Compound & Symmetry & Case & Theory & Result \\
\hline
perovskite PrCrO3 & - & at 300 K & r2SCAN+U & cubic forces at classical thermal displacements percent of harmonic 14; four phonon percent of heat carrying phonons scattering 5; tunnelling percent of conductivity 5 \\
YO(NO3) & Pcca & - & r2SCAN+rVV10 & elastic constant (C11) 180 GPa; elastic constant (C12) 37.0 GPa; elastic constant (C13) 44.9 GPa; elastic constant (C22) 66.7 GPa; elastic constant (C23) 35.0 GPa; elastic constant (C33) 178 GPa \\